Computed values

r2SCAN run on tetragonal WNb₂Zr (space group P4/mmm) finished: spectral reflectance R(λ) at 450 nm = 56 %, spectral reflectance R(λ) at 550 nm = 57 %, spectral reflectance R(λ) at 633 nm = 62 %, spectral reflectance R(λ) at 650 nm = 62 %
r2SCAN run on Sr2Pd2Pb (space group C2/c) finished: spectral reflectance R(λ) at 450 nm = 44 %, spectral reflectance R(λ) at 550 nm = 51 %, spectral reflectance R(λ) at 633 nm = 54 %, spectral reflectance R(λ) at 650 nm = 54 %
r2SCAN+rVV10 run on orthorhombic HgSb₂ (space group Cmcm) finished: spectral reflectance R(λ) at 450 nm = 75 %, spectral reflectance R(λ) at 550 nm = 75 %, spectral reflectance R(λ) at 633 nm = 72 %, spectral reflectance R(λ) at 650 nm = 71 %
r2SCAN run on Pd8Bi2Se (space group C2/m) finished: spectral reflectance R(λ) at 450 nm = 52 %, spectral reflectance R(λ) at 550 nm = 57 %, spectral reflectance R(λ) at 633 nm = 57 %, spectral reflectance R(λ) at 650 nm = 57 %
r2SCAN run on Ba4PtAu2 (space group C2/m) finished: spectral reflectance R(λ) at 450 nm = 14 %, spectral reflectance R(λ) at 550 nm = 52 %, spectral reflectance R(λ) at 633 nm = 55 %, spectral reflectance R(λ) at 650 nm = 56 %
r2SCAN run on tetragonal CuMgCa₂Ba (space group P4/mmm) finished: spectral reflectance R(λ) at 450 nm = 44 %, spectral reflectance R(λ) at 550 nm = 59 %, spectral reflectance R(λ) at 633 nm = 60 %, spectral reflectance R(λ) at 650 nm = 61 %
r2SCAN run on orthorhombic Cu₄Ni₃Ca₂ (space group Fmmm) finished: spectral reflectance R(λ) at 450 nm = 53 %, spectral reflectance R(λ) at 550 nm = 59 %, spectral reflectance R(λ) at 633 nm = 62 %, spectral reflectance R(λ) at 650 nm = 62 %
r2SCAN run on Ag3ZnSn (space group P21/m) finished: spectral reflectance R(λ) at 450 nm = 65 %, spectral reflectance R(λ) at 550 nm = 72 %, spectral reflectance R(λ) at 633 nm = 75 %, spectral reflectance R(λ) at 650 nm = 76 %
r2SCAN run on trigonal MoTaTi (space group P3m1) finished: spectral reflectance R(λ) at 450 nm = 52 %, spectral reflectance R(λ) at 550 nm = 53 %, spectral reflectance R(λ) at 633 nm = 58 %, spectral reflectance R(λ) at 650 nm = 59 %
r2SCAN run on LaZnSn2 (space group P4/nmm) finished: spectral reflectance R(λ) at 450 nm = 50 %, spectral reflectance R(λ) at 550 nm = 52 %, spectral reflectance R(λ) at 633 nm = 52 %, spectral reflectance R(λ) at 650 nm = 52 %
r2SCAN run on cubic ZnPdMg₆Ba₂ (space group Fm3̄m) finished: spectral reflectance R(λ) at 450 nm = 57 %, spectral reflectance R(λ) at 550 nm = 53 %, spectral reflectance R(λ) at 633 nm = 53 %, spectral reflectance R(λ) at 650 nm = 53 %
r2SCAN run on tetragonal Ir₅Mo₄Mg (space group P4/mmm) finished: spectral reflectance R(λ) at 450 nm = 62 %, spectral reflectance R(λ) at 550 nm = 63 %, spectral reflectance R(λ) at 633 nm = 63 %, spectral reflectance R(λ) at 650 nm = 63 %
r2SCAN+rVV10 run on monoclinic La₄Sb₂PTe (space group P2/m) finished: spectral reflectance R(λ) at 450 nm = 35 %, spectral reflectance R(λ) at 550 nm = 34 %, spectral reflectance R(λ) at 633 nm = 32 %, spectral reflectance R(λ) at 650 nm = 33 %
r2SCAN run on trigonal TiHf₃C₂Sb₂ (space group P3m1) finished: spectral reflectance R(λ) at 450 nm = 43 %, spectral reflectance R(λ) at 550 nm = 53 %, spectral reflectance R(λ) at 633 nm = 56 %, spectral reflectance R(λ) at 650 nm = 58 %
r2SCAN run on orthorhombic Ag₂SF (space group Imma) finished: spectral reflectance R(λ) at 450 nm = 17 %, spectral reflectance R(λ) at 550 nm = 33 %, spectral reflectance R(λ) at 633 nm = 45 %, spectral reflectance R(λ) at 650 nm = 49 %
r2SCAN run on hexagonal Sn₃Ru₂CoSc₃ (space group P6̄2m) finished: spectral reflectance R(λ) at 450 nm = 51 %, spectral reflectance R(λ) at 550 nm = 47 %, spectral reflectance R(λ) at 633 nm = 47 %, spectral reflectance R(λ) at 650 nm = 48 %